First-principles data

Crystal & Theory & Maximum Gamma-point phonon wavenumber with the LO-TO correction [1/cm] \\
\hline
chalcopyrite ZnGeP$_2$ & r2SCAN, harmonic & 401 \\